With r2SCAN meta-GGA, we obtain for Cs4 F12 K1 Mg3 (space group Im-3m) a total magnetic moment per atom of 0.05 μB per atom.
Calculations on Sc2GaAl3 (space group Pmm2) with r2SCAN meta-GGA yield a formation energy per atom of -0.54 eV per atom.